Simulation summary

ZnCd2Te2Se [Cmc2_1]; r2SCAN+rVV10; electron mass (along c) 0.10 m_e; electron mass (along a) 0.11 m_e; electron mass (along b) 0.11 m_e
Ca6MgCd3InGa [I4mm]; LDA; volume 25.8 Å³/atom